Simulation summary

compound & symmetry & functional & result \\
\hline
tugarinovite (molybdenum dioxide) & - & r2SCAN meta-GGA & unit cell volume (Z = 4) 130.7 Å³; volume per atom 10.89 Å³ \\
SnInRhRu & F-43m & HSE06 hybrid DFT & unit cell volume (16 atoms) 260.7 Å³ \\
K2LiInF6 & Fm-3m & HSE06 hybrid DFT & unit cell volume 569.6 Å³; number of atoms in the cell 40 \\
boron subphosphide & R-3m & PBE0 & unit cell volume (hexagonal axes, 42 atoms) 363.3 Å³; volume per atom 8.650 Å³ \\
Zn4TeS3 & P-43m & r2SCAN meta-GGA & unit cell volume 173.3 Å³; number of formula units Z 1; volume per atom 21.66 Å³ \\
AlB3N3As & P-6m2 & r2SCAN+rVV10 & unit cell volume 117.0 Å³; number of atoms in the cell 8; volume per atom 14.62 Å³ \\
CuAu3Re & C2/c & MACE-MPA-0 (machine-learned potential) & unit cell volume (20 atoms) 325.8 Å³ \\
rhombohedral Bi & R-3m & r2SCAN+D3(BJ) & unit cell volume (hexagonal axes) 212.5 Å³; number of atoms in the cell 6 \\
NaAg3Ta12O32 & P222 & HSE06 hybrid DFT & unit cell volume 529.9 Å³; number of atoms in the cell 48 \\
LuSc(BO3)2 & R-3 & r2SCAN meta-GGA & unit cell volume (hexagonal axes) 318.6 Å³; number of atoms in the cell 30; volume per atom 10.62 Å³ \\
SnCuNi2 & Pmm2 & vdW-DF-cx & unit cell volume 105.0 Å³; number of atoms in the cell 8; volume per atom 13.12 Å³ \\
Cu2SmGe2 & I4/mmm & r2SCAN meta-GGA & unit cell volume (10 atoms) 170.8 Å³ \\